1. Cr3Fe3Si2B [P-62m]: r²SCAN B0 175 GPa
2. tetragonal Bi2OSSr5 [#123]: SevenNet-0 (machine-learned potential) B0 40 GPa
3. orthorhombic Sc2Se2Te [#71]: r²SCAN+rVV10 B0 49 GPa
4. BaAgP [P63/mmc]: r²SCAN+rVV10 B0 59 GPa
5. orthorhombic AuNi2Sr2 [#71]: PET-OMat-S (machine-learned potential) B0 56 GPa
6. monoclinic BaMgO3Pt [#12]: GGA-PBEsol B0 97 GPa
7. wurtzite copper(I) hydride: rVV10 B0 104 GPa; vs measured: bulk modulus = 72.5 GPa (298 K, DAC XRD compression)
8. tetragonal Mo3TaW2 [#123]: PET-MAD-S 1.6 (machine-learned potential) B0 206 GPa
9. monoclinic Ni3Pd2V2 [#12]: r²SCAN B0 211 GPa
10. Pd3Cu2 [R-3m]: PET-OMAD-S (machine-learned potential) B0 177 GPa
11. monoclinic CoGe2RhV2 [#6]: r²SCAN B0 189 GPa
12. ZrCoRhZn [F-43m]: r²SCAN B0 157 GPa